{"formula": "AgNiBa6", "sg": "P-31c, No. 163", "xc": "DFT (r2SCAN)", "5d-projected local density of states at the Fermi level per eV per barium atom": 0.68, "3d-projected local density of states at the Fermi level per eV per nickel atom": 0.14, "4d-projected local density of states at the Fermi level per eV per silver atom": 0.015}
{"formula": "Zr4SnGe", "sg": "P4/mcc", "xc": "DFT (r2SCAN)", "4d-projected local density of states at the Fermi level per eV per zirconium atom": 0.59, "5s-projected local density of states at the Fermi level per eV per tin atom": 0.012, "5p-projected local density of states at the Fermi level per eV per tin atom": 0.11, "4s-projected local density of states at the Fermi level per eV per germanium atom": 0.007, "4p-projected local density of states at the Fermi level per eV per germanium atom": 0.099}
{"formula": "GaMnFe2", "sg": "I4/mmm, No. 139", "xc": "DFT (r2SCAN)", "3d-projected local density of states at the Fermi level per eV per iron atom": 1.21, "3d-projected local density of states at the Fermi level per eV per manganese atom": 0.76, "4s-projected local density of states at the Fermi level per eV per gallium atom": 0.052, "4p-projected local density of states at the Fermi level per eV per gallium atom": 0.27}
{"formula": "MnZr2Sc", "sg": "I4/mmm, No. 139", "xc": "DFT (r2SCAN)", "3d-projected local density of states at the Fermi level per eV per scandium atom": 0.69, "4d-projected local density of states at the Fermi level per eV per zirconium atom": 1.13, "3d-projected local density of states at the Fermi level per eV per manganese atom": 0.35}
{"formula": "AlZr2Hf", "sg": "P4/mmm, No. 123", "xc": "DFT (r2SCAN)", "5d-projected local density of states at the Fermi level per eV per hafnium atom": 0.68, "4d-projected local density of states at the Fermi level per eV per zirconium atom": 0.85, "3p-projected local density of states at the Fermi level per eV per aluminum atom": 0.21}
{"formula": "BiGa4In", "sg": "P6/mmm, No. 191", "xc": "DFT (r2SCAN)", "5s-projected local density of states at the Fermi level per eV per indium atom": 0.16, "5p-projected local density of states at the Fermi level per eV per indium atom": 0.23, "4s-projected local density of states at the Fermi level per eV per gallium atom": 0.070, "4p-projected local density of states at the Fermi level per eV per gallium atom": 0.26, "6s-projected local density of states at the Fermi level per eV per bismuth atom": 0.024, "6p-projected local density of states at the Fermi level per eV per bismuth atom": 0.67}
{"formula": "YPtCrO6", "sg": "P-31c", "xc": "DFT (r2SCAN)", "4d-projected local density of states at the Fermi level per eV per yttrium atom": 0.085, "5d-projected local density of states at the Fermi level per eV per platinum atom": 0.46, "3d-projected local density of states at the Fermi level per eV per chromium atom": 1.30, "2p-projected local density of states at the Fermi level per eV per oxygen atom": 0.26}
{"formula": "RhCa6Sb2", "sg": "P-62m, No. 189", "xc": "r2SCAN+rVV10", "3d-projected local density of states at the Fermi level per eV per calcium atom": 0.23, "4d-projected local density of states at the Fermi level per eV per rhodium atom": 0.055, "5s-projected local density of states at the Fermi level per eV per antimony atom": 0.015, "5p-projected local density of states at the Fermi level per eV per antimony atom": 0.12}
{"formula": "pyrite copper ditelluride", "xc": "DFT (r2SCAN)", "3d-projected local density of states at the Fermi level per eV per copper atom": 0.38, "5s-projected local density of states at the Fermi level per eV per tellurium atom": 0.012, "5p-projected local density of states at the Fermi level per eV per tellurium atom": 0.66}
{"formula": "Y8GeP3Se4", "sg": "R-3m, No. 166", "xc": "DFT (r2SCAN)", "4d-projected local density of states at the Fermi level per eV per yttrium atom": 0.51, "4s-projected local density of states at the Fermi level per eV per germanium atom": 0.002, "4p-projected local density of states at the Fermi level per eV per germanium atom": 0.11, "3p-projected local density of states at the Fermi level per eV per phosphorus atom": 0.064, "4p-projected local density of states at the Fermi level per eV per selenium atom": 0.071}
{"formula": "Ni14VMg", "sg": "P4/mmm, No. 123", "xc": "DFT (r2SCAN)", "3d-projected local density of states at the Fermi level per eV per vanadium atom": 0.89, "3d-projected local density of states at the Fermi level per eV per nickel atom": 0.96}
{"formula": "Cd2Ag4Ac", "sg": "I4/mmm, No. 139", "xc": "DFT (r2SCAN)", "6d-projected local density of states at the Fermi level per eV per actinium atom": 1.18, "5f-projected local density of states at the Fermi level per eV per actinium atom": 0.22, "4d-projected local density of states at the Fermi level per eV per silver atom": 0.039, "4d-projected local density of states at the Fermi level per eV per cadmium atom": 0.008}